When Ra2CaTe3 (P-3m1) is calculated with r²SCAN+rVV10, the theoretical energy band gap is 1.94 eV.
We ran r²SCAN+rVV10 on C6H7NS (#2) and found that its electron DOS mass mde is 5.7 mₑ, its effective density of states in the conduction band at 300 K is 3.4e+20 cm^-3, its CB1–CB2 separation is 0.00 eV, its mh is 23 mₑ, its hole DOS effective mass is 10 mₑ and its NV (300 K) is 8.1e+20 cm^-3.
When the (100) surface plane of Y6Bi17NiO36 (#1) is calculated with r²SCAN, the surface formation energy is 0.41 J/m^2.
When amorphous Ge19Te47Se34 is calculated with r²SCAN+rVV10 (remark: a learned potential made the glass), the density ρ is 5.02 g/cm3.
When PbTiO3/BaTiO3 on BaTiO3(001) is calculated with a dielectric-dependent hybrid with spin–orbit coupling, the valence-band edge of PbTiO3 above that of BaTiO3 is 0.905 eV, the theoretical bandgap of PbTiO3 is 2.360 eV and the theoretical bandgap of BaTiO3 is 3.187 eV.
When ordered Hg0.5Zn0.5Se (#33) (at 300 K) is calculated with r²SCAN+rVV10, the phonon frequency below which 50% of the heat is carried for a grain size of 100 nm is 43 cm⁻¹ and the phonon frequency below which 90% of the heat is carried for a grain size of 100 nm is 100 cm⁻¹.
When strontium metatantalate (#12) is calculated with r²SCAN, the root-mean-square displacement of Sr along one axis at 0 K is 0.042 angstrom, the root-mean-square displacement of Ta along one axis at 0 K is 0.028 angstrom and the root-mean-square displacement of O along one axis at 0 K is 0.057 angstrom.
We ran r²SCAN on cubic tantalum monocarbide and found that its F_vib(50 K) is 69 meV atom⁻¹, its F_vib(100 K) is 67 meV atom⁻¹, its F_vib(200 K) is 55 meV atom⁻¹, its F_vib(298 K) is 37 meV atom⁻¹, its F_vib(600 K) is -54 meV atom⁻¹ and its F_vib(1000 K) is -230 meV atom⁻¹.
We ran r²SCAN+rVV10 on Ag2SbBr5 (#8) and found that its 4d-projected electron count per Ag site in the occupied bands is 9.9, its occupied Ag 4d band centre relative to the VBM is -2.43 eV, its 5s-projected electron count per Sb site in the occupied bands is 1.9, its occupied Sb 5s band centre relative to the VBM is -8.41 eV, its 5p-projected electron count per Sb site in the occupied bands is 2.3 and its 4p-projected electron count per Br site in the occupied bands is 5.4.
When RbCuFe(PO4)2 (#14) is calculated with r²SCAN+U, the critical temperature for antiferromagnetic order is 33 K, the molecular-field ordering temperature is 71 K, the θCW is -92 K, the magnon bandwidth W is 28 meV, the spin-wave velocity vsw (maximum) is 4.2 km s⁻¹ and the min. magnon speed is 1.3 km s⁻¹.
When RhCu7 (Fm-3m) is calculated with GGA-PBEsol, the polycrystalline Poisson's ratio ν (Hill average) is 0.355, the polycrystalline P-wave velocity is 5.164 km s⁻¹, the isotropic aggregate VS is 2.445 km s⁻¹ and the Debye temperature derived from elastic moduli is 361.0 K.
When NbNiB2 (#62) is calculated with r²SCAN, the first moment of the normalized niobium partial phonon density of states is 209 cm⁻¹, the first moment of the normalized nickel partial phonon density of states is 244 cm⁻¹ and the first moment of the normalized boron partial phonon density of states is 582 cm⁻¹.